DFT results

At the HSE06 + spin-orbit coupling level, positive charge carriers (holes) in Ba$_2$InAlO$_5$ (P6$_3$/mmc) shows a thermopower S with 1e+18 carriers/cm³ at room temperature of 691 uV/K, a thermopower S with 1e+19 carriers/cm³ at room temperature of 494 uV/K, a thermopower S with 1e+20 carriers/cm³ at room temperature of 307 uV/K and a thermopower S with 1e+21 carriers/cm³ at room temperature of 152 uV/K.
At the r²SCAN + spin-orbit coupling level, positive charge carriers (holes) in scandium(III) telluride (R$\bar{3}$) (remark: The undoped crystal's own electrons and holes change the coefficient by 10 μV/K or more up to 10¹⁸ per cm³ at 300 K, up to 10¹⁹ at 600 K and up to 10²⁰ at 900 K, and the second set's often at heavier doping and lower temperature too. Those values hang on the gap, and on giving electrons and holes the same relaxation time. r2SCAN usually makes a gap too narrow. HSE06 gives these bands a gap of 0.56 eV) shows a thermopower S with 1e+18 carriers/cm³ at room temperature of 273 uV/K, a thermopower S with 1e+19 carriers/cm³ at room temperature of 159 uV/K and a thermopower S with 1e+20 carriers/cm³ at room temperature of 52 uV/K.
According to r²SCAN + spin-orbit coupling, electrons in Mg3CdO4 (Pmn21) has a thermopower S with 1e+18 carriers/cm³ at room temperature of -354 uV/K, a thermopower S with 1e+19 carriers/cm³ at room temperature of -170 uV/K and a thermopower S with 1e+20 carriers/cm³ at room temperature of -49 uV/K.
At the HSE06 + spin-orbit coupling level, positive charge carriers (holes) in actinium oxybromide (P4/nmm) shows a thermopower S with 1e+18 carriers/cm³ at room temperature of 486 uV/K, a thermopower S with 1e+19 carriers/cm³ at room temperature of 295 uV/K, a thermopower S with 1e+20 carriers/cm³ at room temperature of 146 uV/K and a thermopower S with 1e+21 carriers/cm³ at room temperature of 83 uV/K.
At the r²SCAN + spin-orbit coupling level, n-type carriers in beta-rubidium oxalate shows a thermopower S with 1e+18 carriers/cm³ at room temperature of -554 uV/K, a thermopower S with 1e+19 carriers/cm³ at room temperature of -357 uV/K, a thermopower S with 1e+20 carriers/cm³ at room temperature of -172 uV/K and a thermopower S with 1e+21 carriers/cm³ at room temperature of -56 uV/K.
According to HSE06 + spin-orbit coupling, n-type carriers in SrGa$_2$B$_2$O$_7$ (Cmcm) has a thermopower S with 1e+18 carriers/cm³ at room temperature of -384 uV/K, a thermopower S with 1e+19 carriers/cm³ at room temperature of -195 uV/K and a thermopower S with 1e+20 carriers/cm³ at room temperature of -60 uV/K.
According to r²SCAN + spin-orbit coupling, n-type carriers in Bi$_2$OSe$_2$ (P4/nmm) (remark: The undoped crystal's own electrons and holes change the coefficient by 10 μV/K or more up to 10¹⁹ per cm³ at 600 K and up to 10¹⁹ at 900 K, and the second set's often at heavier doping and lower temperature too. Those values hang on the gap, and on giving electrons and holes the same relaxation time. r2SCAN usually makes a gap too narrow. HSE06 gives these bands a gap of 0.48 eV) has a thermopower S with 1e+18 carriers/cm³ at room temperature of -442 uV/K, a thermopower S with 1e+19 carriers/cm³ at room temperature of -245 uV/K, a thermopower S with 1e+20 carriers/cm³ at room temperature of -72 uV/K and a thermopower S with 1e+21 carriers/cm³ at room temperature of -26 uV/K.
According to r²SCAN + spin-orbit coupling, electrons in Ca3TeS2 (P-3m1) has a thermopower S with 1e+18 carriers/cm³ at room temperature of -499 uV/K, a thermopower S with 1e+19 carriers/cm³ at room temperature of -303 uV/K, a thermopower S with 1e+20 carriers/cm³ at room temperature of -127 uV/K and a thermopower S with 1e+21 carriers/cm³ at room temperature of -32 uV/K.
According to HSE06 + spin-orbit coupling, n-type carriers in monoclinic aluminum niobate has a thermopower S with 1e+18 carriers/cm³ at room temperature of -631 uV/K, a thermopower S with 1e+19 carriers/cm³ at room temperature of -433 uV/K, a thermopower S with 1e+20 carriers/cm³ at room temperature of -238 uV/K and a thermopower S with 1e+21 carriers/cm³ at room temperature of -66 uV/K.
According to HSE06 + spin-orbit coupling, positive charge carriers (holes) in Ba$_2$SrUO$_6$ (P2$_1$/c) has a thermopower S with 1e+18 carriers/cm³ at room temperature of 735 uV/K, a thermopower S with 1e+19 carriers/cm³ at room temperature of 537 uV/K, a thermopower S with 1e+20 carriers/cm³ at room temperature of 342 uV/K and a thermopower S with 1e+21 carriers/cm³ at room temperature of 165 uV/K.
According to HSE06 + spin-orbit coupling, n-type carriers in lithium ammonium monofluorophosphate (P2$_1$/c) has a thermopower S with 1e+18 carriers/cm³ at room temperature of -412 uV/K, a thermopower S with 1e+19 carriers/cm³ at room temperature of -220 uV/K and a thermopower S with 1e+20 carriers/cm³ at room temperature of -73 uV/K.
At the r²SCAN + spin-orbit coupling level, holes in RbAuF4 (I4/mcm) (remark: The holes are so heavy that they may hop rather than move in bands, which the calculation assumes) shows a thermopower S with 1e+18 carriers/cm³ at room temperature of 814 uV/K, a thermopower S with 1e+19 carriers/cm³ at room temperature of 615 uV/K, a thermopower S with 1e+20 carriers/cm³ at room temperature of 417 uV/K and a thermopower S with 1e+21 carriers/cm³ at room temperature of 218 uV/K.
At the r²SCAN + spin-orbit coupling level, positive charge carriers (holes) in calcium selenate (Cmce) shows a thermopower S with 1e+18 carriers/cm³ at room temperature of 699 uV/K, a thermopower S with 1e+19 carriers/cm³ at room temperature of 501 uV/K, a thermopower S with 1e+20 carriers/cm³ at room temperature of 308 uV/K and a thermopower S with 1e+21 carriers/cm³ at room temperature of 139 uV/K.
At the r²SCAN + spin-orbit coupling level, n-type carriers in HgP$_2$ (P6$_3$/mmc) (remark: The undoped crystal's own electrons and holes change the coefficient by 10 μV/K or more up to 10¹⁹ per cm³ at 600 K and up to 10¹⁹ at 900 K, and the second set's often at heavier doping and lower temperature too. Those values hang on the gap, and on giving electrons and holes the same relaxation time. r2SCAN usually makes a gap too narrow. HSE06 gives these bands a gap of 0.27 eV) shows a thermopower S with 1e+18 carriers/cm³ at room temperature of -512 uV/K, a thermopower S with 1e+19 carriers/cm³ at room temperature of -317 uV/K, a thermopower S with 1e+20 carriers/cm³ at room temperature of -144 uV/K and a thermopower S with 1e+21 carriers/cm³ at room temperature of -40 uV/K.
According to r²SCAN + spin-orbit coupling, holes in Hg2GeO4 (Fddd) (remark: The undoped crystal's own electrons and holes change the coefficient by 10 μV/K or more up to 10¹⁸ per cm³ at 900 K, and the second set's often at heavier doping and lower temperature too. Those values hang on the gap, and on giving electrons and holes the same relaxation time. r2SCAN usually makes a gap too narrow. HSE06 gives these bands a gap of 2.47 eV) has a thermopower S with 1e+18 carriers/cm³ at room temperature of 787 uV/K, a thermopower S with 1e+19 carriers/cm³ at room temperature of 588 uV/K, a thermopower S with 1e+20 carriers/cm³ at room temperature of 391 uV/K and a thermopower S with 1e+21 carriers/cm³ at room temperature of 197 uV/K.
According to r²SCAN + spin-orbit coupling, n-type carriers in Sc$_2$GaF$_9$ (P$\bar{3}$m1) (remark: The electrons are so heavy that they may hop rather than move in bands, which the calculation assumes) has a thermopower S with 1e+18 carriers/cm³ at room temperature of -855 uV/K, a thermopower S with 1e+19 carriers/cm³ at room temperature of -656 uV/K, a thermopower S with 1e+20 carriers/cm³ at room temperature of -458 uV/K and a thermopower S with 1e+21 carriers/cm³ at room temperature of -261 uV/K.
At the r²SCAN + spin-orbit coupling level, n-type carriers in full-Heusler Ru$_2$VGa (remark: The undoped crystal's own electrons and holes change the coefficient by 10 μV/K or more up to 10²¹ per cm³ at 300 K, up to 10²¹ at 600 K and up to 10²¹ at 900 K, and the second set's often at heavier doping and lower temperature too. Those values, of which some even have their sign reversed, hang on the overlap, and on giving electrons and holes the same relaxation time. HSE06 gives these bands no gap) shows a thermopower S with 1e+18 carriers/cm³ at room temperature of 1 uV/K, a thermopower S with 1e+19 carriers/cm³ at room temperature of 1 uV/K, a thermopower S with 1e+20 carriers/cm³ at room temperature of 0 uV/K and a thermopower S with 1e+21 carriers/cm³ at room temperature of -3 uV/K.
According to r²SCAN + spin-orbit coupling, n-type carriers in Cu$_3$VTe$_2$Se$_2$ (Cmm2) (remark: The undoped crystal's own electrons and holes change the coefficient by 10 μV/K or more up to 10¹⁸ per cm³ at 600 K and up to 10²⁰ at 900 K, and the second set's often at heavier doping and lower temperature too. Those values, of which some even have their sign reversed, hang on the gap, and on giving electrons and holes the same relaxation time. r2SCAN usually makes a gap too narrow) has a thermopower S with 1e+18 carriers/cm³ at room temperature of -659 uV/K, a thermopower S with 1e+19 carriers/cm³ at room temperature of -462 uV/K, a thermopower S with 1e+20 carriers/cm³ at room temperature of -275 uV/K and a thermopower S with 1e+21 carriers/cm³ at room temperature of -123 uV/K.
According to r²SCAN + spin-orbit coupling, positive charge carriers (holes) in Sb$_3$O$_4$Cl (P2/c) has a thermopower S with 1e+18 carriers/cm³ at room temperature of 700 uV/K, a thermopower S with 1e+19 carriers/cm³ at room temperature of 502 uV/K, a thermopower S with 1e+20 carriers/cm³ at room temperature of 304 uV/K and a thermopower S with 1e+21 carriers/cm³ at room temperature of 113 uV/K.
According to HSE06 + spin-orbit coupling, n-type carriers in magnesium indium telluride (I$\bar{4}$) has a thermopower S with 1e+18 carriers/cm³ at room temperature of -275 uV/K, a thermopower S with 1e+19 carriers/cm³ at room temperature of -118 uV/K, a thermopower S with 1e+20 carriers/cm³ at room temperature of -90 uV/K and a thermopower S with 1e+21 carriers/cm³ at room temperature of -46 uV/K.
At the HSE06 + spin-orbit coupling level, positive charge carriers (holes) in proustite silver thioarsenite shows a thermopower S with 1e+18 carriers/cm³ at room temperature of 417 uV/K, a thermopower S with 1e+19 carriers/cm³ at room temperature of 225 uV/K and a thermopower S with 1e+20 carriers/cm³ at room temperature of 74 uV/K.
According to HSE06 + spin-orbit coupling, electrons in Ga2P3O9F3 (P63/m) has a thermopower S with 1e+18 carriers/cm³ at room temperature of -414 uV/K, a thermopower S with 1e+19 carriers/cm³ at room temperature of -223 uV/K and a thermopower S with 1e+20 carriers/cm³ at room temperature of -73 uV/K.
According to r²SCAN + spin-orbit coupling, positive charge carriers (holes) in barium arsenate (R$\bar{3}$m) has a thermopower S with 1e+18 carriers/cm³ at room temperature of 703 uV/K, a thermopower S with 1e+19 carriers/cm³ at room temperature of 505 uV/K, a thermopower S with 1e+20 carriers/cm³ at room temperature of 312 uV/K and a thermopower S with 1e+21 carriers/cm³ at room temperature of 142 uV/K.
According to r²SCAN + spin-orbit coupling, n-type carriers in K$_5$La$_4$Si$_4$O$_{16}$F (I$\bar{4}$) (remark: The electrons are so heavy that they may hop rather than move in bands, which the calculation assumes) has a thermopower S with 1e+18 carriers/cm³ at room temperature of -796 uV/K, a thermopower S with 1e+19 carriers/cm³ at room temperature of -597 uV/K, a thermopower S with 1e+20 carriers/cm³ at room temperature of -399 uV/K and a thermopower S with 1e+21 carriers/cm³ at room temperature of -200 uV/K.